Calculated properties

[r²SCAN] SnMg2SiN4 [I-42m]: phonon entropy S_ph(50 K) = 4.0 J/(mol K), phonon entropy S_ph(100 K) = 20.0 J/(mol K), phonon entropy S_ph(200 K) = 64.0 J/(mol K), phonon entropy S_ph(298 K) = 108.8 J/(mol K), phonon entropy S_ph(600 K) = 219.2 J/(mol K), phonon entropy S_ph(1000 K) = 314.4 J/(mol K)
[r²SCAN] LaGa3B4O12 [R32]: phonon entropy S_ph(50 K) = 16 J/(mol K), phonon entropy S_ph(100 K) = 64 J/(mol K), phonon entropy S_ph(200 K) = 186 J/(mol K), phonon entropy S_ph(298 K) = 296 J/(mol K), phonon entropy S_ph(600 K) = 554 J/(mol K), phonon entropy S_ph(1000 K) = 782 J/(mol K)
[r²SCAN] RuAsO4 [I4_1md]: phonon entropy S_ph(50 K) = 2.4 J/(mol K), phonon entropy S_ph(100 K) = 15.6 J/(mol K), phonon entropy S_ph(200 K) = 54.6 J/(mol K), phonon entropy S_ph(298 K) = 92.4 J/(mol K), phonon entropy S_ph(600 K) = 179.4 J/(mol K), phonon entropy S_ph(1000 K) = 252.0 J/(mol K)
[r2SCAN+rVV10] Ba5OS4 [I4]: phonon entropy S_ph(50 K) = 59 J/(mol K), phonon entropy S_ph(100 K) = 157 J/(mol K), phonon entropy S_ph(200 K) = 299 J/(mol K), phonon entropy S_ph(298 K) = 392 J/(mol K), phonon entropy S_ph(600 K) = 563 J/(mol K), phonon entropy S_ph(1000 K) = 689 J/(mol K)
[r2SCAN+rVV10] Ba2SrAl2As4 (barium strontium aluminum arsenide) [C2/m]: phonon entropy S_ph(50 K) = 45.0 J/(mol K), phonon entropy S_ph(100 K) = 126.9 J/(mol K), phonon entropy S_ph(200 K) = 250.2 J/(mol K), phonon entropy S_ph(298 K) = 332.1 J/(mol K), phonon entropy S_ph(600 K) = 484.2 J/(mol K), phonon entropy S_ph(1000 K) = 598.5 J/(mol K)
[r2SCAN+rVV10] ZrRuI6 (zirconium ruthenium iodide) [P31m]: phonon entropy S_ph(50 K) = 78.4 J/(mol K), phonon entropy S_ph(100 K) = 170.4 J/(mol K), phonon entropy S_ph(200 K) = 292.0 J/(mol K), phonon entropy S_ph(298 K) = 368.8 J/(mol K), phonon entropy S_ph(600 K) = 505.6 J/(mol K), phonon entropy S_ph(1000 K) = 607.2 J/(mol K)
[r2SCAN+rVV10] Ba-Sc-Bi compound Ba3Sc2Bi4 [C2/m]: phonon entropy S_ph(50 K) = 101.7 J/(mol K), phonon entropy S_ph(100 K) = 215.1 J/(mol K), phonon entropy S_ph(200 K) = 355.5 J/(mol K), phonon entropy S_ph(298 K) = 441.9 J/(mol K), phonon entropy S_ph(600 K) = 596.7 J/(mol K), phonon entropy S_ph(1000 K) = 711.0 J/(mol K)
[r2SCAN+rVV10] C3H5KN2O5 [Pnnm]: phonon entropy S_ph(50 K) = 26 J/(mol K), phonon entropy S_ph(100 K) = 77 J/(mol K), phonon entropy S_ph(200 K) = 163 J/(mol K), phonon entropy S_ph(298 K) = 234 J/(mol K), phonon entropy S_ph(600 K) = 398 J/(mol K), phonon entropy S_ph(1000 K) = 554 J/(mol K)